Calculated properties

| crystal | space group | theory | remark | result |
|---|---|---|---|---|
| Y2HTe2 | P-6m2 | r2SCAN+rVV10 | - | unit-cell volume (5 atoms) 116.6 Å³ |
| Mn$_5$Ga$_2$Ge | #119 | r2SCAN meta-GGA | not the ground state | unit cell volume (16 atoms) 223.9 Å³ |
| pyrochlore cadmium osmate | - | HSE06 hybrid DFT | - | volume of the conventional unit cell (Z = 8) 1056 Å³ |
| B1 scandium phosphide | - | r2SCAN meta-GGA | - | volume of the conventional unit cell (8 atoms) 150.4 Å³ |
| Y$_2$ScNi$_2$Bi$_5$ | #115 | r2SCAN+rVV10 | - | volume of the unit cell (80 atoms) 1966 Å³ |
| ScNi$_2$Zn | #123 | HSE06 hybrid DFT | - | cell volume (Z = 1) 54.91 Å³ |
| α-TiAu | - | r2SCAN meta-GGA | - | unit cell volume 67.32 Å³; number of formula units Z 2 |
| Hg$_2$Ge$_2$Bi$_3$As | #5 | PET-OMat-S (machine-learned potential) | - | unit cell volume 534.6 Å³; number of atoms in the cell 16 |
| Au$_2$SiTe$_3$ | #36 | MACE-MPA-0+D3(BJ) (machine-learned potential) | - | unit cell volume (24 atoms) 679.7 Å³ |
| TaWMoP$_3$ | #146 | HSE06 hybrid DFT | - | volume of the unit cell (hexagonal axes) 263.5 Å³; number of formula units Z 3 |
| NaLiScSbS$_4$ | #10 | DFT-LDA | - | unit-cell volume (8 atoms) 152.7 Å³ |
| YSbBr$_6$ | #148 | r2SCAN+rVV10 | - | volume of the unit cell (hexagonal axes) 764.6 Å³; number of formula units Z 3; volume per atom 31.86 Å³ |
| Gd$_2$PtTl | #123 | r2SCAN meta-GGA | - | volume of the conventional unit cell 406.1 Å³; number of formula units Z 4; volume per atom 25.38 Å³ |
| LaSc2F3At6 | Cm | DFT-LDA | - | volume of the unit cell (24 atoms) 659.4 Å³ |
| TaSi | #225 | optB88-vdW | - | unit cell volume (Z = 4) 136.9 Å³ |
| ScIn3Si4O14 | C2 | DFT (PBEsol) | - | volume of the conventional unit cell (44 atoms) 524.7 Å³ |
| BaSr$_2$Ti$_3$O$_9$ | #65 | WC | - | conventional cell volume (30 atoms) 361.9 Å³ |
| ScPd$_2$Cu$_3$ | #15 | r2SCAN meta-GGA | - | volume of the unit cell (24 atoms) 337.2 Å³ |
| NiAlSi$_2$ | #156 | r2SCAN+rVV10 | - | cell volume V 733.9 Å³; number of formula units Z 12; volume per atom 15.29 Å³ |
| WC-type HfS | P-6m2 | MACE-MPA-0 (machine-learned potential) | - | cell volume V (2 atoms) 34.32 Å³; volume per atom 17.16 Å³ |
| CoNi$_4$Si$_{10}$ | #87 | DFT-LDA | - | volume of the unit cell 378.8 Å³; number of formula units Z 2 |
| β-sodium disulfide | - | PBE+D3(BJ) | - | unit cell volume 169.1 Å³; number of atoms in the cell 8 |
| Na$_2$CoFeO$_4$ | #164 | SevenNet-0 (machine-learned potential) | - | volume of the unit cell (Z = 1) 87.22 Å³ |
| BaIr2Zn | R-3m | r2SCAN meta-GGA | - | cell volume (hexagonal axes, 12 atoms) 289.2 Å³; volume per atom 24.10 Å³ |